MACE-MPA-0 (machine-learned potential) gives Ba2PtAl2 in R-3m a volume of 35.3 Å³ per atom.

r²SCAN+rVV10 predicts that a MgAl<sub>2</sub>O<sub>4</sub>(111) (Fd-3m)/GaN(11-20) (P6<sub>3</sub>mc) junction has a work of separation of 1.96 J/m², a shortest distance across of 1.79 Å and an interface dipole of -1.84 eV.